{"compound": "TiIrO3", "space_group": "R-3m, rhombohedral", "method": "PBEsol+U", "remark": "another spin order may be lower", "magnetic moment per formula unit [μB]": 0.80}
{"compound": "Mn2Pd3Ni3", "space_group": "Pmmm, orthorhombic", "method": "HISS", "remark": "doubtful: it relaxed to a cell whose proportions differ from the given one's by over 8%", "magnetic moment per formula unit [μB]": 12.04}
{"compound": "Ba3Mn2S6", "space_group": "I4/mmm, tetragonal", "method": "PBEsol+SOC", "remark": "other calculations of this phase find no net moment", "magnetic moment per formula unit [μB]": 8.19}
{"compound": "Dy2CuAu", "space_group": "Fm-3m, cubic", "method": "optPBE-vdW", "remark": "another spin order may be lower", "magnetic moment per formula unit [μB]": 9.27}
{"compound": "Ba2Ca3Sb3", "space_group": "P63/mcm, hexagonal", "method": "r²SCAN+rVV10", "magnetic moment per formula unit [μB]": 0.00}
{"compound": "Ag4Fe2Sn2Se7S", "space_group": "Pm, monoclinic", "method": "r2SCAN meta-GGA", "remark": "not the ground state", "magnetic moment per formula unit [μB]": 8.01}
{"compound": "NaPa2UO8", "space_group": "F222, orthorhombic", "method": "r2SCAN meta-GGA", "magnetic moment per formula unit [μB]": 1.00}
{"compound": "ZnGeSe3", "space_group": "C2221", "method": "r²SCAN+rVV10", "magnetic moment per formula unit [μB]": 0.00}